{"compound": "SnMgF₆", "space_group": "Fm3̄m, cubic", "method": "optB88-vdW", "conventional cell volume (Z = 4) [Å³]": 513.6, "volume per atom [Å³]": 16.05}
{"compound": "Mn₂CeGe₂", "space_group": "I4/mmm, tetragonal", "method": "r²SCAN", "conventional cell volume (10 atoms) [Å³]": 190.2}
{"compound": "InScCu₂S₃Te", "space_group": "P1, triclinic", "method": "r2SCAN+SOC", "conventional cell volume [Å³]": 180.7, "number of formula units Z": 1}
{"compound": "Ni₂LaB₃", "space_group": "C2/m, monoclinic", "method": "GGA-PBE", "conventional cell volume (24 atoms) [Å³]": 295.9}
{"compound": "Zr₂HfSe₃S₃", "space_group": "P1, triclinic", "method": "PET-OMat-S+D3(BJ) (machine-learned potential)", "conventional cell volume (9 atoms) [Å³]": 208.6, "volume per atom [Å³]": 23.17}
{"compound": "Ga₆Cd₃Zn₂LiBa₃", "space_group": "C2, monoclinic", "method": "r²SCAN", "conventional cell volume (Z = 2) [Å³]": 715.9, "volume per atom [Å³]": 23.86}
{"compound": "PdAcP", "space_group": "P6̄m2, hexagonal", "method": "r²SCAN", "conventional cell volume (Z = 1) [Å³]": 68.55}
{"compound": "Zr3SiO8", "space_group": "Pmm2", "method": "MACE-MPA-0 (machine-learned potential)", "conventional cell volume (Z = 1) [Å³]": 136.2}